DFT results

formula, symmetry, case, theory, strain normal to the (001) plane [%]
CoPt₅Zn₄, P4/mmm, -0.5% biaxial strain in the (001) plane, r2SCAN meta-GGA, 0.620
VMnAl₂, P4/mmm, -1.5% biaxial strain in the (001) plane, DFT (PBEsol), 2.812